{"compound": "KZrF5", "space_group": "Immm, #71", "system": "(001) in-plane biaxial strain of -1%", "method": "HSE06+BSE", "binding energy Eb of the lowest-energy direct exciton [eV]": 3.602, "excitation energy of the lowest-lying bright excitonic state [eV]": 6.830, "real part of the complex refractive index at 589 nm with excitonic effects": 1.454}
{"compound": "KLaTi2O6", "space_group": "C2/m, #12", "system": "+2% uniaxial strain parallel to [010]", "method": "HSE06+BSE", "remark": "doubtful", "binding energy Eb of the lowest-energy direct exciton [eV]": 1.310, "excitation energy of the lowest-lying bright excitonic state [eV]": 3.914, "real part of the complex refractive index at 589 nm with excitonic effects": 1.976}
{"compound": "germyl chloride (GeH3Cl)", "space_group": "Cmc2_1, #36", "system": "at p = 2 GPa", "method": "HSE06+BSE", "binding energy Eb of the lowest-energy direct exciton [eV]": 0.975, "excitation energy of the lowest-lying bright excitonic state [eV]": 5.148, "real part of the complex refractive index at 589 nm with excitonic effects": 1.976}
{"compound": "CsRbBr2", "space_group": "R-3m", "method": "HSE06+BSE", "binding energy Eb of the lowest-energy direct exciton [eV]": 0.989, "excitation energy of the lowest-lying bright excitonic state [eV]": 4.459, "real part of the complex refractive index at 589 nm with excitonic effects": 1.757}
{"compound": "zinc selenate (ZnSeO4)", "space_group": "I4_1/a, #88", "method": "HSE06+BSE", "binding energy Eb of the lowest-energy direct exciton [eV]": 0.547, "excitation energy of the lowest-lying bright excitonic state [eV]": 3.894, "onset energy of strong light absorption (abs. coeff. 10/μm) [eV]": 3.805, "reflectance R at λ = 589 nm [%]": 10.66, "index of refraction n for 589 nm light": 1.970}
{"compound": "KHgN3O6", "space_group": "R3, #146", "method": "HSE06+BSE", "binding energy Eb of the lowest-energy direct exciton [eV]": 2.115, "excitation energy of the lowest-lying bright excitonic state [eV]": 2.818}
{"compound": "NBrCl", "space_group": "P-1, #2", "system": "+2.4% (100) biaxial strain, out-of-plane dimension fixed", "method": "G0W0+BSE", "binding energy Eb of the lowest-energy direct exciton [eV]": 1.898, "excitation energy of the lowest-lying bright excitonic state [eV]": 4.168, "real part of the complex refractive index at 589 nm with excitonic effects": 1.923}
{"compound": "InGaF6", "space_group": "R-3, #148", "method": "G0W0+BSE", "binding energy Eb of the lowest-energy direct exciton [eV]": 1.209, "excitation energy of the lowest-lying bright excitonic state [eV]": 7.452, "real part of the complex refractive index at 589 nm with excitonic effects": 1.504}
{"compound": "RbLiZrF6", "space_group": "P312", "system": "on the lattice of RbLiTiF6", "method": "G0W0+BSE", "binding energy Eb of the lowest-energy direct exciton [eV]": 3.761, "excitation energy of the lowest-lying bright excitonic state [eV]": 8.165, "real part of the complex refractive index at 589 nm with excitonic effects": 1.466}
{"compound": "BaPbF6", "space_group": "R-3m", "system": "on the lattice of BaSnF6", "method": "HSE06+BSE", "binding energy Eb of the lowest-energy direct exciton [eV]": 1.893, "excitation energy of the lowest-lying bright excitonic state [eV]": 4.119, "real part of the complex refractive index at 589 nm with excitonic effects": 1.711}
{"compound": "C3H5AuClN", "space_group": "P2_1/m, #11", "system": "at p = 4 GPa", "method": "HSE06+BSE", "binding energy Eb of the lowest-energy direct exciton [eV]": 1.286, "excitation energy of the lowest-lying bright excitonic state [eV]": 2.998, "real part of the complex refractive index at 589 nm with excitonic effects": 2.101}
{"compound": "WMo2S6", "system": "sheet", "method": "G0W0+BSE", "binding energy Eb of the lowest-energy direct exciton [eV]": 0.518, "excitation energy of the lowest-lying bright excitonic state [eV]": 2.126}
{"compound": "corundum-type Mg4Ta2O9", "space_group": "P-3c1, #165", "method": "HSE06+BSE", "binding energy Eb of the lowest-energy direct exciton [eV]": 1.055, "excitation energy of the lowest-lying bright excitonic state [eV]": 5.116, "real part of the complex refractive index at 589 nm with excitonic effects": 1.998}
{"compound": "LuCoH6", "space_group": "R-3m, #166", "system": "(0001) in-plane biaxial strain of +1.5%", "method": "HSE06+BSE", "remark": "doubtful", "binding energy Eb of the lowest-energy direct exciton [eV]": 0.492}